With vdW-DF2, we obtain for CdWS4 (I4_1/a, #88) (remark: doubtful: it relaxed to a cell whose proportions differ from the given one's by over 8%) a volume of the conventional unit cell of 687.8 Å³ and a number of atoms in the cell of 24.

With r²SCAN, we obtain for Mg13Al2O16 (R-3m, #166) a conventional cell volume (hexagonal axes, 93 atoms) of 872.3 Å³.

With r2SCAN+rVV10, we obtain for TiNb2 (Fmmm, #69) a unit cell volume of 211.0 Å³ and a number of atoms in the cell of 12.

Calculations on K2ThSb2 (P-3m1, #164) with PBEsol yield a unit cell volume of 184.8 Å³, a number of formula units Z of 1 and a volume per atom of 36.96 Å³.